Simulation summary

DFT-r2SCAN predicts that SrZrV2O8 [P-3m1] has a second-order elastic constant C11 of 138 GPa, a second-order elastic constant C12 of 72.4 GPa, a second-order elastic constant C13 of 41.9 GPa, a second-order elastic constant C33 of 110 GPa, a second-order elastic constant C44 of 24.0 GPa and a second-order elastic constant C14 of 12.5 GPa.

DFT-r2SCAN gives ZnPd2MgSr [I-4m2, No. 119] a second-order elastic constant C11 of 93.2 GPa, a second-order elastic constant C12 of 45.4 GPa, a second-order elastic constant C13 of 63.5 GPa, a second-order elastic constant C33 of 98.7 GPa, a second-order elastic constant C44 of 28.8 GPa and a second-order elastic constant C66 of 24.0 GPa.

r2SCAN+rVV10 predicts that dialuminum tritelluride [Cc, No. 9] has a second-order elastic constant C46 of 0.0 GPa.

DFT-r2SCAN gives iridium(III) fluoride [R-3c, No. 167] a second-order elastic constant C11 of 101 GPa, a second-order elastic constant C12 of 36.9 GPa, a second-order elastic constant C13 of 59.3 GPa, a second-order elastic constant C33 of 97.3 GPa, a second-order elastic constant C44 of 53.8 GPa and a second-order elastic constant C14 of -26.0 GPa.

r2SCAN+rVV10 predicts that SeF [P1, No. 1] has a second-order elastic constant C11 of 47.8 GPa, a second-order elastic constant C12 of 6.3 GPa, a second-order elastic constant C13 of 7.5 GPa, a second-order elastic constant C22 of 20.9 GPa, a second-order elastic constant C23 of 7.9 GPa and a second-order elastic constant C33 of 17.2 GPa.

r2SCAN+rVV10 gives SrAs4 [P4_12_12, No. 92] a second-order elastic constant C11 of 38.1 GPa, a second-order elastic constant C12 of 27.3 GPa, a second-order elastic constant C13 of 31.4 GPa, a second-order elastic constant C33 of 63.0 GPa, a second-order elastic constant C44 of 11.4 GPa and a second-order elastic constant C66 of 19.3 GPa.

r2SCAN+rVV10 predicts that AlZnSr2 [R3m, No. 160] has a second-order elastic constant C11 of 55.9 GPa, a second-order elastic constant C12 of 8.8 GPa, a second-order elastic constant C13 of 13.7 GPa, a second-order elastic constant C33 of 23.4 GPa, a second-order elastic constant C44 of 7.6 GPa and a second-order elastic constant C14 of 3.4 GPa.

DFT-r2SCAN predicts that ZnCaSrP2 [Cmc2_1, No. 36] has a second-order elastic constant C44 of 33.4 GPa, a second-order elastic constant C55 of 44.3 GPa and a second-order elastic constant C66 of 49.4 GPa.

DFT-r2SCAN predicts that ordered CuBSe0.5S1.5 [C2, No. 5] has a second-order elastic constant C44 of 82.9 GPa, a second-order elastic constant C55 of 54.8 GPa, a second-order elastic constant C66 of 85.0 GPa, a second-order elastic constant C15 of -23.2 GPa, a second-order elastic constant C25 of 1.7 GPa and a second-order elastic constant C35 of 16.1 GPa.

DFT-r2SCAN predicts that SnInAg2Sr [Imm2, No. 44] has a second-order elastic constant C44 of 13.7 GPa, a second-order elastic constant C55 of 14.3 GPa and a second-order elastic constant C66 of 12.1 GPa.

DFT-r2SCAN predicts that GaRh2La2 [C2/c, No. 15] has a second-order elastic constant C46 of 6.9 GPa.

DFT-r2SCAN predicts that Pd6Cu2Al [Fmmm] has a second-order elastic constant C11 of 244 GPa, a second-order elastic constant C12 of 163 GPa, a second-order elastic constant C13 of 115 GPa, a second-order elastic constant C22 of 201 GPa, a second-order elastic constant C23 of 167 GPa and a second-order elastic constant C33 of 245 GPa.

DFT-r2SCAN gives thorium [Fm-3m, No. 225] a second-order elastic constant C11 of 87.9 GPa, a second-order elastic constant C12 of 39.7 GPa and a second-order elastic constant C44 of 59.8 GPa. In the lab, it shows a C11 of 75.3 GPa (cubic, single crystal, 300 K), a C12 of 48.9 GPa (cubic, single crystal, 300 K) and a C44 of 47.8 GPa (fcc, single crystal, 300 K, adiabatic).

r2SCAN+rVV10 gives Sr8Bi5Se [I-4] a second-order elastic constant C11 of 70.8 GPa, a second-order elastic constant C12 of 16.3 GPa, a second-order elastic constant C13 of 15.4 GPa, a second-order elastic constant C33 of 62.5 GPa, a second-order elastic constant C44 of 11.2 GPa and a second-order elastic constant C66 of 16.8 GPa.

r2SCAN+rVV10 gives Au2BaP [I-4m2, No. 119] a second-order elastic constant C11 of 155 GPa, a second-order elastic constant C12 of 35.6 GPa, a second-order elastic constant C13 of 43.0 GPa, a second-order elastic constant C33 of 131 GPa, a second-order elastic constant C44 of 24.1 GPa and a second-order elastic constant C66 of 20.5 GPa.

DFT-r2SCAN gives ruthenia [C2/m, No. 12] a second-order elastic constant C44 of 80.0 GPa, a second-order elastic constant C55 of 52.5 GPa, a second-order elastic constant C66 of 109 GPa, a second-order elastic constant C15 of -49.5 GPa, a second-order elastic constant C25 of -27.0 GPa and a second-order elastic constant C35 of -6.8 GPa.

DFT-r2SCAN predicts that AlZr6O [R-3, No. 148] has a second-order elastic constant C15 of -14.6 GPa.

r2SCAN+rVV10 gives Sr6NiRh [C2/m] a second-order elastic constant C11 of 38.6 GPa, a second-order elastic constant C12 of 8.7 GPa, a second-order elastic constant C13 of 12.4 GPa, a second-order elastic constant C22 of 26.4 GPa, a second-order elastic constant C23 of 8.3 GPa and a second-order elastic constant C33 of 35.7 GPa.

DFT-r2SCAN predicts that V4C2AsS [P-6m2, No. 187] has a second-order elastic constant C11 of 353 GPa, a second-order elastic constant C12 of 113 GPa, a second-order elastic constant C13 of 159 GPa, a second-order elastic constant C33 of 353 GPa and a second-order elastic constant C44 of 159 GPa.

DFT-r2SCAN predicts that InNbTi [P6_3/mmc, No. 194] has a second-order elastic constant C11 of 231 GPa, a second-order elastic constant C12 of 122 GPa, a second-order elastic constant C13 of 58.7 GPa, a second-order elastic constant C33 of 300 GPa and a second-order elastic constant C44 of 57.7 GPa.

DFT-r2SCAN predicts that Ir4La8Sr [C2/m, No. 12] has a second-order elastic constant C11 of 51.4 GPa, a second-order elastic constant C12 of 27.4 GPa, a second-order elastic constant C13 of 19.5 GPa, a second-order elastic constant C22 of 72.3 GPa, a second-order elastic constant C23 of 29.8 GPa and a second-order elastic constant C33 of 46.3 GPa.

DFT-r2SCAN gives Ga2Ni3Sr [P6/mmm, No. 191] a second-order elastic constant C11 of 170 GPa, a second-order elastic constant C12 of 61.3 GPa, a second-order elastic constant C13 of 79.9 GPa, a second-order elastic constant C33 of 228 GPa and a second-order elastic constant C44 of 64.1 GPa.

DFT-r2SCAN predicts that MgY2Ge2 [P4/mbm, No. 127] has a second-order elastic constant C11 of 134 GPa, a second-order elastic constant C12 of 43.3 GPa, a second-order elastic constant C13 of 50.7 GPa, a second-order elastic constant C33 of 144 GPa, a second-order elastic constant C44 of 78.7 GPa and a second-order elastic constant C66 of 70.3 GPa.

r2SCAN+rVV10 predicts that AgCsO [I4/mmm, No. 139] has a second-order elastic constant C11 of 43.0 GPa, a second-order elastic constant C12 of 18.7 GPa, a second-order elastic constant C13 of 15.4 GPa, a second-order elastic constant C33 of 55.2 GPa, a second-order elastic constant C44 of 5.6 GPa and a second-order elastic constant C66 of 12.8 GPa.

DFT-r2SCAN predicts that Na2K4TeO6 [P2_1/c, No. 14] has a second-order elastic constant C11 of 91.9 GPa, a second-order elastic constant C12 of 33.3 GPa, a second-order elastic constant C13 of 36.8 GPa, a second-order elastic constant C22 of 69.6 GPa, a second-order elastic constant C23 of 44.9 GPa and a second-order elastic constant C33 of 118 GPa.

DFT-r2SCAN gives IrGaSr2O6 [P2_1/c, No. 14] a second-order elastic constant C46 of -3.7 GPa.

DFT-r2SCAN gives Ti2MoRu [P4/mmm] a second-order elastic constant C11 of 333 GPa, a second-order elastic constant C12 of 159 GPa, a second-order elastic constant C13 of 130 GPa, a second-order elastic constant C33 of 332 GPa, a second-order elastic constant C44 of 70.8 GPa and a second-order elastic constant C66 of 63.3 GPa.

DFT-r2SCAN gives Cs3GeF7 [P4/mbm, No. 127] a second-order elastic constant C11 of 30.9 GPa, a second-order elastic constant C12 of 23.2 GPa, a second-order elastic constant C13 of 20.8 GPa, a second-order elastic constant C33 of 50.5 GPa, a second-order elastic constant C44 of 16.5 GPa and a second-order elastic constant C66 of 14.9 GPa.

DFT-r2SCAN predicts that ordered Hf0.5Ti0.5Ge2 [Amm2, No. 38] has a second-order elastic constant C11 of 244 GPa, a second-order elastic constant C12 of 82.3 GPa, a second-order elastic constant C13 of 70.8 GPa, a second-order elastic constant C22 of 215 GPa, a second-order elastic constant C23 of 67.4 GPa and a second-order elastic constant C33 of 172 GPa.

DFT-r2SCAN predicts that Pd3La2Si [Pmm2, No. 25] has a second-order elastic constant C44 of 12.7 GPa, a second-order elastic constant C55 of 24.9 GPa and a second-order elastic constant C66 of 24.2 GPa.

DFT-r2SCAN gives VMgAgO4 [I-4, No. 82] a second-order elastic constant C11 of 78.0 GPa, a second-order elastic constant C12 of 45.2 GPa, a second-order elastic constant C13 of 55.6 GPa, a second-order elastic constant C33 of 79.9 GPa, a second-order elastic constant C44 of 17.5 GPa and a second-order elastic constant C66 of 17.8 GPa.

DFT-r2SCAN gives Sn3GaNi4Ca2 [P-4m2, No. 115] a second-order elastic constant C11 of 131 GPa, a second-order elastic constant C12 of 52.9 GPa, a second-order elastic constant C13 of 81.5 GPa, a second-order elastic constant C33 of 117 GPa, a second-order elastic constant C44 of 0.2 GPa and a second-order elastic constant C66 of 21.8 GPa.